First-principles data

double perovskite Sr<sub>2</sub>MnMoO<sub>6</sub> (P2<sub>1</sub>/c); r2SCAN+U; splitting between the top valence band and the next same-spin band 0.00 eV
AcPuN<sub>2</sub>Br (P2<sub>1</sub>/m); DFT (r2SCAN); splitting between the top valence band and the next same-spin band 0.00 eV
gadolinium oxide (R-3c); DFT (r2SCAN); splitting between the top valence band and the next same-spin band 0.00 eV
YCrF5 (P21/c); r2SCAN+U; splitting between the top valence band and the next same-spin band 0.00 eV
Co<sub>2</sub>P<sub>3</sub>O<sub>10</sub> (P2<sub>1</sub>/m); r2SCAN+U; splitting between the top valence band and the next same-spin band 0.00 eV
C22H36CoN6O12 (P-1); r2SCAN+rVV10; splitting between the top valence band and the next same-spin band 0.13 eV; absolute VBM↑–VBM↓ separation 0.38 eV
SrV<sub>4</sub>O<sub>9</sub> (P4/n); r2SCAN+U; splitting between the top valence band and the next same-spin band 0.00 eV
Rb<sub>2</sub>TaCl<sub>6</sub> (I4/mmm); r2SCAN+rVV10; splitting between the top valence band and the next same-spin band 2.99 eV